We ran r²SCAN with spin–orbit coupling on electrons in the conduction band of HgGeS (space group Pmmn, #59) (remark: The undoped crystal's own electrons and holes change the coefficient by 10 μV/K or more up to 10²⁰ per cm³ at 300 K, up to 10²⁰ at 600 K and up to 10²⁰ at 900 K, and the second set's often at heavier doping and lower temperature too. Those values hang on the overlap, and on giving electrons and holes the same relaxation time. r2SCAN can close a real gap. HSE06 gives these bands no gap) and found that its thermoelectric power (TEP) at 600 K with doping of 1e+18 per cubic centimetre is -14 μV K⁻¹, its thermoelectric power (TEP) at 600 K with doping of 1e+19 per cubic centimetre is -16 μV K⁻¹, its thermoelectric power (TEP) at 600 K with doping of 1e+20 per cubic centimetre is -29 μV K⁻¹ and its thermoelectric power (TEP) at 600 K with doping of 1e+21 per cubic centimetre is -64 μV K⁻¹.
When mobile holes (h⁺) in ZnGeAs2 (space group P-4m2, #115) is calculated with r²SCAN with spin–orbit coupling (remark: The undoped crystal's own electrons and holes change the coefficient by 10 μV/K or more up to 10²⁰ per cm³ at 300 K, up to 10²⁰ at 600 K and up to 10²⁰ at 900 K, and the second set's often at heavier doping and lower temperature too. Those values, of which some even have their sign reversed, hang on the overlap, and on giving electrons and holes the same relaxation time. r2SCAN can close a real gap), the thermoelectric power (TEP) at 600 K with doping of 1e+18 per cubic centimetre is -7 μV K⁻¹, the thermoelectric power (TEP) at 600 K with doping of 1e+19 per cubic centimetre is 0 μV K⁻¹, the thermoelectric power (TEP) at 600 K with doping of 1e+20 per cubic centimetre is 55 μV K⁻¹ and the thermoelectric power (TEP) at 600 K with doping of 1e+21 per cubic centimetre is 70 μV K⁻¹.
We ran r²SCAN with spin–orbit coupling on electrons in the conduction band of NaInS2 (space group R-3m, #166) and found that its thermoelectric power (TEP) at 600 K with doping of 1e+18 per cubic centimetre is -578 μV K⁻¹, its thermoelectric power (TEP) at 600 K with doping of 1e+19 per cubic centimetre is -381 μV K⁻¹, its thermoelectric power (TEP) at 600 K with doping of 1e+20 per cubic centimetre is -193 μV K⁻¹ and its thermoelectric power (TEP) at 600 K with doping of 1e+21 per cubic centimetre is -64 μV K⁻¹.
When mobile holes (h⁺) in MoS2 (space group P-6m2, #187) is calculated with r²SCAN with spin–orbit coupling, the thermoelectric power (TEP) at 600 K with doping of 1e+18 per cubic centimetre is 588 μV K⁻¹, the thermoelectric power (TEP) at 600 K with doping of 1e+19 per cubic centimetre is 391 μV K⁻¹, the thermoelectric power (TEP) at 600 K with doping of 1e+20 per cubic centimetre is 201 μV K⁻¹ and the thermoelectric power (TEP) at 600 K with doping of 1e+21 per cubic centimetre is 76 μV K⁻¹.
When holes in Ta2Mo2O11 (space group R-3m) is calculated with r²SCAN with spin–orbit coupling, the thermoelectric power (TEP) at 600 K with doping of 1e+18 per cubic centimetre is 832 μV K⁻¹, the thermoelectric power (TEP) at 600 K with doping of 1e+19 per cubic centimetre is 634 μV K⁻¹, the thermoelectric power (TEP) at 600 K with doping of 1e+20 per cubic centimetre is 435 μV K⁻¹ and the thermoelectric power (TEP) at 600 K with doping of 1e+21 per cubic centimetre is 235 μV K⁻¹.
When mobile holes (h⁺) in RbCdAuS2 (space group Pcca, #54) is calculated with HSE06 with spin–orbit coupling, the thermoelectric power (TEP) at 600 K with doping of 1e+18 per cubic centimetre is 591 μV K⁻¹, the thermoelectric power (TEP) at 600 K with doping of 1e+19 per cubic centimetre is 394 μV K⁻¹, the thermoelectric power (TEP) at 600 K with doping of 1e+20 per cubic centimetre is 207 μV K⁻¹ and the thermoelectric power (TEP) at 600 K with doping of 1e+21 per cubic centimetre is 84 μV K⁻¹.
When electrons in the conduction band of CaGa2As2 (space group P63/mmc, #194) is calculated with r²SCAN with spin–orbit coupling (remark: The undoped crystal's own electrons and holes change the coefficient by 10 μV/K or more up to 10¹⁹ per cm³ at 600 K and up to 10¹⁹ at 900 K, and the second set's often at heavier doping and lower temperature too. Those values hang on the gap, and on giving electrons and holes the same relaxation time. r2SCAN usually makes a gap too narrow. HSE06 gives these bands a gap of 0.47 eV), the thermoelectric power (TEP) at 600 K with doping of 1e+18 per cubic centimetre is -103 μV K⁻¹, the thermoelectric power (TEP) at 600 K with doping of 1e+19 per cubic centimetre is -307 μV K⁻¹, the thermoelectric power (TEP) at 600 K with doping of 1e+20 per cubic centimetre is -169 μV K⁻¹ and the thermoelectric power (TEP) at 600 K with doping of 1e+21 per cubic centimetre is -87 μV K⁻¹.
When holes in Ag2SiTe3 (space group Cc) is calculated with r²SCAN with spin–orbit coupling (remark: The undoped crystal's own electrons and holes change the coefficient by 10 μV/K or more up to 10¹⁸ per cm³ at 600 K and up to 10¹⁹ at 900 K, and the second set's often at heavier doping and lower temperature too. Those values hang on the gap, and on giving electrons and holes the same relaxation time. r2SCAN usually makes a gap too narrow. HSE06 gives these bands a gap of 0.94 eV), the thermoelectric power (TEP) at 600 K with doping of 1e+18 per cubic centimetre is 566 μV K⁻¹, the thermoelectric power (TEP) at 600 K with doping of 1e+19 per cubic centimetre is 387 μV K⁻¹, the thermoelectric power (TEP) at 600 K with doping of 1e+20 per cubic centimetre is 214 μV K⁻¹ and the thermoelectric power (TEP) at 600 K with doping of 1e+21 per cubic centimetre is 82 μV K⁻¹.
We ran HSE06 with spin–orbit coupling on mobile holes (h⁺) in Ba2WO5 (space group Pnma, #62) (remark: The holes are so heavy that they may hop rather than move in bands, which the calculation assumes) and found that its thermoelectric power (TEP) at 600 K with doping of 1e+18 per cubic centimetre is 811 μV K⁻¹, its thermoelectric power (TEP) at 600 K with doping of 1e+19 per cubic centimetre is 613 μV K⁻¹, its thermoelectric power (TEP) at 600 K with doping of 1e+20 per cubic centimetre is 414 μV K⁻¹ and its thermoelectric power (TEP) at 600 K with doping of 1e+21 per cubic centimetre is 216 μV K⁻¹.
When electrons in MgHgS2 (space group P-4m2) is calculated with HSE06 with spin–orbit coupling, the thermoelectric power (TEP) at 600 K with doping of 1e+18 per cubic centimetre is -376 μV K⁻¹, the thermoelectric power (TEP) at 600 K with doping of 1e+19 per cubic centimetre is -189 μV K⁻¹ and the thermoelectric power (TEP) at 600 K with doping of 1e+20 per cubic centimetre is -61 μV K⁻¹.
We ran r²SCAN with spin–orbit coupling on holes in Ca2Hf7O16 (space group R-3) and found that its thermoelectric power (TEP) at 600 K with doping of 1e+18 per cubic centimetre is 735 μV K⁻¹, its thermoelectric power (TEP) at 600 K with doping of 1e+19 per cubic centimetre is 537 μV K⁻¹, its thermoelectric power (TEP) at 600 K with doping of 1e+20 per cubic centimetre is 338 μV K⁻¹ and its thermoelectric power (TEP) at 600 K with doping of 1e+21 per cubic centimetre is 145 μV K⁻¹.
We ran HSE06 with spin–orbit coupling on electrons in the conduction band of CuInZrSe3 (space group Cmcm, #63) and found that its thermoelectric power (TEP) at 600 K with doping of 1e+18 per cubic centimetre is -658 μV K⁻¹, its thermoelectric power (TEP) at 600 K with doping of 1e+19 per cubic centimetre is -466 μV K⁻¹, its thermoelectric power (TEP) at 600 K with doping of 1e+20 per cubic centimetre is -270 μV K⁻¹ and its thermoelectric power (TEP) at 600 K with doping of 1e+21 per cubic centimetre is -84 μV K⁻¹.
We ran r²SCAN with spin–orbit coupling on holes in GaS2 (space group P-1) (remark: The undoped crystal's own electrons and holes change the coefficient by 10 μV/K or more up to 10¹⁸ per cm³ at 900 K, and the second set's often at heavier doping and lower temperature too. Those values hang on the gap, and on giving electrons and holes the same relaxation time. r2SCAN usually makes a gap too narrow. HSE06 gives these bands a gap of 2.16 eV) and found that its thermoelectric power (TEP) at 600 K with doping of 1e+18 per cubic centimetre is 771 μV K⁻¹, its thermoelectric power (TEP) at 600 K with doping of 1e+19 per cubic centimetre is 573 μV K⁻¹, its thermoelectric power (TEP) at 600 K with doping of 1e+20 per cubic centimetre is 375 μV K⁻¹ and its thermoelectric power (TEP) at 600 K with doping of 1e+21 per cubic centimetre is 178 μV K⁻¹.
We ran HSE06 with spin–orbit coupling on electrons in the conduction band of Ba2InSbS5 (space group Cmc21, #36) and found that its thermoelectric power (TEP) at 600 K with doping of 1e+18 per cubic centimetre is -638 μV K⁻¹, its thermoelectric power (TEP) at 600 K with doping of 1e+19 per cubic centimetre is -439 μV K⁻¹, its thermoelectric power (TEP) at 600 K with doping of 1e+20 per cubic centimetre is -244 μV K⁻¹ and its thermoelectric power (TEP) at 600 K with doping of 1e+21 per cubic centimetre is -62 μV K⁻¹.
When holes in Cd5Te4Se (space group P3m1) is calculated with HSE06 with spin–orbit coupling, the thermoelectric power (TEP) at 600 K with doping of 1e+18 per cubic centimetre is 455 μV K⁻¹, the thermoelectric power (TEP) at 600 K with doping of 1e+19 per cubic centimetre is 268 μV K⁻¹, the thermoelectric power (TEP) at 600 K with doping of 1e+20 per cubic centimetre is 141 μV K⁻¹ and the thermoelectric power (TEP) at 600 K with doping of 1e+21 per cubic centimetre is 57 μV K⁻¹.
We ran HSE06 with spin–orbit coupling on electrons in Ba2BiSbO6 (space group Fm-3m) and found that its thermoelectric power (TEP) at 600 K with doping of 1e+18 per cubic centimetre is -580 μV K⁻¹, its thermoelectric power (TEP) at 600 K with doping of 1e+19 per cubic centimetre is -382 μV K⁻¹, its thermoelectric power (TEP) at 600 K with doping of 1e+20 per cubic centimetre is -197 μV K⁻¹ and its thermoelectric power (TEP) at 600 K with doping of 1e+21 per cubic centimetre is -68 μV K⁻¹.
When electrons in the conduction band of NaNdS2 (space group R-3m, #166) is calculated with r²SCAN with spin–orbit coupling, the thermoelectric power (TEP) at 600 K with doping of 1e+18 per cubic centimetre is -622 μV K⁻¹, the thermoelectric power (TEP) at 600 K with doping of 1e+19 per cubic centimetre is -425 μV K⁻¹, the thermoelectric power (TEP) at 600 K with doping of 1e+20 per cubic centimetre is -233 μV K⁻¹ and the thermoelectric power (TEP) at 600 K with doping of 1e+21 per cubic centimetre is -82 μV K⁻¹.
We ran r²SCAN with spin–orbit coupling on electrons in the conduction band of ilmenite-type MgSnO3 (space group R-3, #148) and found that its thermoelectric power (TEP) at 600 K with doping of 1e+18 per cubic centimetre is -438 μV K⁻¹, its thermoelectric power (TEP) at 600 K with doping of 1e+19 per cubic centimetre is -245 μV K⁻¹ and its thermoelectric power (TEP) at 600 K with doping of 1e+20 per cubic centimetre is -88 μV K⁻¹.
When electrons in the conduction band of SrCa2BN3 (space group P4/mmm, #123) is calculated with HSE06 with spin–orbit coupling, the thermoelectric power (TEP) at 600 K with doping of 1e+18 per cubic centimetre is -464 μV K⁻¹, the thermoelectric power (TEP) at 600 K with doping of 1e+19 per cubic centimetre is -270 μV K⁻¹ and the thermoelectric power (TEP) at 600 K with doping of 1e+20 per cubic centimetre is -105 μV K⁻¹.
When electrons in the conduction band of Zn2BeO3 (space group Imm2, #44) is calculated with HSE06 with spin–orbit coupling, the thermoelectric power (TEP) at 600 K with doping of 1e+18 per cubic centimetre is -443 μV K⁻¹, the thermoelectric power (TEP) at 600 K with doping of 1e+19 per cubic centimetre is -250 μV K⁻¹ and the thermoelectric power (TEP) at 600 K with doping of 1e+20 per cubic centimetre is -91 μV K⁻¹.
When electrons in the conduction band of CuRhSnS4 (space group Imma, #74) is calculated with HSE06 with spin–orbit coupling, the thermoelectric power (TEP) at 600 K with doping of 1e+18 per cubic centimetre is -540 μV K⁻¹, the thermoelectric power (TEP) at 600 K with doping of 1e+19 per cubic centimetre is -350 μV K⁻¹, the thermoelectric power (TEP) at 600 K with doping of 1e+20 per cubic centimetre is -204 μV K⁻¹ and the thermoelectric power (TEP) at 600 K with doping of 1e+21 per cubic centimetre is -100 μV K⁻¹.
When electrons in Sr4SnTe5 (space group I4/mmm) is calculated with HSE06 with spin–orbit coupling, the thermoelectric power (TEP) at 600 K with doping of 1e+18 per cubic centimetre is -477 μV K⁻¹, the thermoelectric power (TEP) at 600 K with doping of 1e+19 per cubic centimetre is -282 μV K⁻¹, the thermoelectric power (TEP) at 600 K with doping of 1e+20 per cubic centimetre is -125 μV K⁻¹ and the thermoelectric power (TEP) at 600 K with doping of 1e+21 per cubic centimetre is -56 μV K⁻¹.
When mobile holes (h⁺) in alpha-La2S3 is calculated with r²SCAN with spin–orbit coupling (remark: The undoped crystal's own electrons and holes change the coefficient by 10 μV/K or more up to 10¹⁸ per cm³ at 900 K, and the second set's often at heavier doping and lower temperature too. Those values hang on the gap, and on giving electrons and holes the same relaxation time. r2SCAN usually makes a gap too narrow. HSE06 gives these bands a gap of 1.68 eV), the thermoelectric power (TEP) at 600 K with doping of 1e+18 per cubic centimetre is 716 μV K⁻¹, the thermoelectric power (TEP) at 600 K with doping of 1e+19 per cubic centimetre is 518 μV K⁻¹, the thermoelectric power (TEP) at 600 K with doping of 1e+20 per cubic centimetre is 324 μV K⁻¹ and the thermoelectric power (TEP) at 600 K with doping of 1e+21 per cubic centimetre is 145 μV K⁻¹.
We ran r²SCAN with spin–orbit coupling on electrons in Cd2TeSe (space group P-4m2) and found that its thermoelectric power (TEP) at 600 K with doping of 1e+18 per cubic centimetre is -286 μV K⁻¹ and its thermoelectric power (TEP) at 600 K with doping of 1e+19 per cubic centimetre is -121 μV K⁻¹.